Simulation summary

Formula, Symmetry, Method, Result
MoPt₂Ag, "P4/mmm, tetragonal", EAM (force field), elastic constant C44 49.27 GPa; Poisson's ratio (Hill average) 0.381; longitudinal speed of sound in a polycrystal 3.658 km/s; transverse speed of sound in a polycrystal 1.607 km/s; elastic Debye temperature 215.8 K
HfNb₅CrN₇, "I4mm, tetragonal", MACE-MPA-0 (machine-learned potential), elastic constant C44 26.82 GPa; Poisson's ratio (Hill average) 0.383
CaYLi2In2, P-3m1, PET-OMat-S (machine-learned potential), elastic constant C44 15.07 GPa; Poisson's ratio (Hill average) 0.259; longitudinal speed of sound in a polycrystal 3.691 km/s; transverse speed of sound in a polycrystal 2.105 km/s; elastic Debye temperature 236.7 K
LiCdTeI, R3m, PET-OMat-S+D3(BJ) (machine-learned potential), elastic constant C44 5.70 GPa; Poisson's ratio (Hill average) 0.367; longitudinal speed of sound in a polycrystal 2.726 km/s; transverse speed of sound in a polycrystal 1.251 km/s; elastic Debye temperature 130.5 K
Mg2Zn3S2Te3, R3m, PET-MAD-S 1.6 (machine-learned potential), elastic constant C44 12.57 GPa; Poisson's ratio (Hill average) 0.335; longitudinal speed of sound in a polycrystal 4.099 km/s; transverse speed of sound in a polycrystal 2.044 km/s; elastic Debye temperature 229.3 K
AgIn₃As₂Se₂, "P4̄m2, tetragonal", PET-OMAD-S (machine-learned potential), elastic constant C44 26.16 GPa; highest zone-centre vibration of the computed cell 219.2 cm⁻¹; Poisson's ratio (Hill average) 0.337; longitudinal speed of sound in a polycrystal 3.703 km/s; transverse speed of sound in a polycrystal 1.837 km/s; elastic Debye temperature 202.6 K
MgSn2Bi2, R-3m, PET-MAD-S 1.6 (machine-learned potential), elastic constant C44 24.01 GPa; Poisson's ratio (Hill average) 0.281; longitudinal speed of sound in a polycrystal 2.979 km/s; transverse speed of sound in a polycrystal 1.645 km/s; elastic Debye temperature 175.5 K
BeCd5S4Te2, P3m1, MACE-MPA-0 (machine-learned potential), elastic constant C44 12.51 GPa; Poisson's ratio (Hill average) 0.353; longitudinal speed of sound in a polycrystal 3.694 km/s; transverse speed of sound in a polycrystal 1.760 km/s; elastic Debye temperature 195.6 K
Ca₂TiO₄, "P4₁22, tetragonal", rigid-ion Morse (force field), elastic constant C44 58.80 GPa; Poisson's ratio (Hill average) 0.347; longitudinal speed of sound in a polycrystal 7.010 km/s; transverse speed of sound in a polycrystal 3.393 km/s; elastic Debye temperature 473.4 K
Zr₃TaC₂N₂, "R3̄m, rhombohedral", PET-OMat-S (machine-learned potential), elastic constant C44 175.0 GPa; Poisson's ratio (Hill average) 0.241; longitudinal speed of sound in a polycrystal 7.229 km/s; transverse speed of sound in a polycrystal 4.220 km/s; elastic Debye temperature 606.9 K
RuW₂AlN₄, "P3m1, trigonal", PET-OMat-S (machine-learned potential), elastic constant C44 60.03 GPa; Poisson's ratio (Hill average) 0.385; longitudinal speed of sound in a polycrystal 5.550 km/s; transverse speed of sound in a polycrystal 2.399 km/s; elastic Debye temperature 357.0 K
Y₂Mn₃CoGe₄, "P4̄m2, tetragonal", PET-OMat-S (machine-learned potential), elastic constant C44 63.72 GPa; Poisson's ratio (Hill average) 0.277; longitudinal speed of sound in a polycrystal 5.087 km/s; transverse speed of sound in a polycrystal 2.825 km/s; elastic Debye temperature 366.5 K
CdTl₄Sb₄Se, "R3m, rhombohedral", SevenNet-l3i5 (machine-learned potential), elastic constant C44 7.51 GPa; Poisson's ratio (Hill average) 0.395; longitudinal speed of sound in a polycrystal 2.565 km/s; transverse speed of sound in a polycrystal 1.069 km/s; elastic Debye temperature 107.7 K